Formula  Space group  Functional  Result
ScAl3(BO3)4  #155  r2SCAN+rVV10  cell volume V (hexagonal axes) 520.8 Å³; number of atoms in the cell 60
MgPt3  #69  vdW-DF2  unit-cell volume (Z = 4) 275.9 Å³; volume per atom 17.24 Å³